Calculated properties

Ag3Zn6Al in P2_1/m / DFT-r2SCAN / average Bader volume of Ag: 18.0 Å³ / average Bader volume of Zn: 14.1 Å³ / average Bader volume of Al: 12.6 Å³
LiCrO2 in Fd-3m / r²SCAN+U / average Bader volume of Li: 2.9 Å³ / average Bader volume of Cr: 7.5 Å³ / average Bader volume of O: 12.2 Å³
FeV2Se4 in Cm / DFT-r2SCAN / average Bader volume of Fe: 11.2 Å³ / average Bader volume of V: 10.7 Å³ / average Bader volume of Se: 25.5 Å³
scheelite-type ThGeO4 / DFT-r2SCAN / average Bader volume of Th: 16.8 Å³ / average Bader volume of Ge: 7.3 Å³ / average Bader volume of O: 13.1 Å³
Na2Ga2GeSe6 in Fdd2 / r²SCAN+rVV10 / average Bader volume of Na: 10.9 Å³ / average Bader volume of Ga: 14.2 Å³ / average Bader volume of Ge: 15.3 Å³ / average Bader volume of Se: 37.7 Å³
Ca2AuGa12 in P4/mmm / DFT-r2SCAN / average Bader volume of Ca: 14.7 Å³ / average Bader volume of Au: 23.9 Å³ / average Bader volume of Ga: 20.1 Å³
C10H16N2O7 in P1 / r²SCAN+rVV10 / average Bader volume of C: 8.0 Å³ / average Bader volume of H: 4.2 Å³ / average Bader volume of O: 16.7 Å³ / average Bader volume of N: 15.0 Å³
Ni2AuSe4 in P-1 / DFT-r2SCAN / average Bader volume of Ni: 12.3 Å³ / average Bader volume of Au: 25.1 Å³ / average Bader volume of Se: 25.7 Å³
NbNi4Al in C2/m / DFT-r2SCAN / average Bader volume of Nb: 12.6 Å³ / average Bader volume of Ni: 13.5 Å³ / average Bader volume of Al: 6.0 Å³
Mn2TeI8 in C2/m / r²SCAN+U+rVV10 / average Bader volume of Mn: 16.3 Å³ / average Bader volume of Te: 24.0 Å³ / average Bader volume of I: 48.3 Å³
Bi3O3(AsO4) in R3m / DFT-r2SCAN / average Bader volume of Bi: 20.1 Å³ / average Bader volume of As: 7.5 Å³ / average Bader volume of O: 14.7 Å³
Ca2NpTaN5 in Cmc21 / DFT-r2SCAN / average Bader volume of Ca: 12.7 Å³ / average Bader volume of Np: 15.2 Å³ / average Bader volume of Ta: 11.2 Å³ / average Bader volume of N: 15.7 Å³